DFT results

With DFT (r2SCAN), we obtain for TaC (P63/mmc) a unit cell volume of 88.64 Å³, a number of atoms in the cell of 8 and a volume per atom of 11.08 Å³.
With DFT (r2SCAN), we obtain for KTi4N5 (potassium titanium nitride) (R-3m) a unit cell volume (hexagonal axes, 30 atoms) of 324.0 Å³.
Calculations on Rh(NH3)3Cl3 (P21/m) with r2SCAN+rVV10 yield a unit cell volume of 339.8 Å³ and a number of atoms in the cell of 32.
Calculations on Sr2La2Fe4O11 (Amm2) with PBE+U yield a unit cell volume (Z = 2) of 495.1 Å³.